Task: estimate the HSE06 hybrid DFT result for LiCu2PS4 (space group I-42m).
Answer: volume 18.2 A^3/atom

Q: What does r2SCAN meta-GGA give for YbFeB4 (space group Pbam)?
A: The elastic stiffness constant C44 is 183 GPa, the elastic stiffness constant C55 is 187 GPa and the elastic stiffness constant C66 is 231 GPa.

Q: What does r2SCAN meta-GGA give for Mn3Ni20P6 (space group Fm-3m)?
A: The electronic density of states at the Fermi level N(E_F) is 0.23 per eV per atom.

In the lab, B2O3 (P3121) shows a band gap of 9.0 eV (α, hexagonal).
Q: What does HSE06@PBE give for alpha-boron oxide (started as P31)?
A: The calculated E_g is 8.53 eV.

Task: estimate the r²SCAN+rVV10 result for La3BiNSe (space group P21/m).
Answer: principal component of the electric field gradient at the bismuth site 24.9 ×10²¹ V/m², asymmetry parameter η of the Bi EFG tensor 0.13, magnitude of the Bi quadrupole coupling constant 254 MHz, highest ν_NQR(Bi) 42.3 MHz, principal component of the electric field gradient at the nitrogen site -1.17 ×10²¹ V/m² and asymmetry parameter η of the N EFG tensor 0.10

Q: What does r²SCAN+rVV10 give for Rb2CrSe2 (space group Ibam)?
A: The calculated E_g^dir is 0.83 eV.

Q: What does r2SCAN meta-GGA give for Ac2SeO6 (space group Fm-3m)?
A: The volume is 13.4 A^3/atom.

Q: What does r2SCAN meta-GGA give for YCoRuGa2 (space group I-4m2)?
A: The electronic density of states at the Fermi level N(E_F) is 0.38 per eV per atom.

Q: What does r2SCAN meta-GGA give for CaLaMgAl2Si3O12(OH) (space group P21/m)?
A: The rms vibrational amplitude of oxygen along a single axis at T = 0 K is 0.054 Å.

Task: estimate the SCAN result for V3Fe (space group Pm-3n) (on the lattice of V3Rh).
Answer: spin polarisation near the Fermi level -27.47 % and largest atomic spin magnetic moment 2.087 Bohr magnetons

Q: What does r²SCAN+U give for Mg2Fe3O8 (space group C2/m)?
A: The 3d-projected local density of states at the Fermi level per eV per iron atom is 0.19 and the 2p-projected local density of states at the Fermi level per eV per oxygen atom is 0.19.

Q: What does r²SCAN + SOC give for conduction electrons in Ca2SnTe3 (space group Immm)?
A: The thermopower S with 1e+18 carriers/cm³ at 600 K is -600 uV/K, the thermopower S with 1e+19 carriers/cm³ at 600 K is -402 uV/K, the thermopower S with 1e+20 carriers/cm³ at 600 K is -212 uV/K and the thermopower S with 1e+21 carriers/cm³ at 600 K is -45 uV/K.

Task: estimate the DFT-LDA result for InGaZnO4 (space group R3m).
Answer: volume 11.4 A^3/atom

Q: What does r²SCAN+D4 give for LiAgSe (space group R-3m)?
A: The heat of formation is -0.73 eV/atom.

Task: estimate the r²SCAN+rVV10 result for an orthorhombic CsS(011)/monoclinic Li3TaO4(20-1) stack.
Answer: work of separation 0.35 J m⁻², minimum interfacial distance 2.51 Å and interface dipole Δ -1.50 eV

Q: What does HSE06+D3(BJ) give for Sn3S5Se (space group P31m) (+0.75% biaxial strain in the (0001) plane)?
A: The calculated lowest direct band-gap energy E_dir is 2.258 eV, the E_strain is 1.260 meV per atom and the mean in-plane stress σ_∥ (positive = tensile) is 1.189 GPa.